orthorhombic W$_2$Ag (No. 69); EAM (force field); unit-cell volume: 202.0 Å³; number of formula units Z: 4
hexagonal TiCu (No. 187); PBE; cell volume V (2 atoms): 28.86 Å³
monoclinic NaAgZrTe$_3$ (No. 11); r2SCAN+rVV10; cell volume (Z = 2): 335.8 Å³
tetragonal Ir$_2$FeGa (No. 123); r2SCAN; volume of the unit cell: 54.72 Å³; number of formula units Z: 1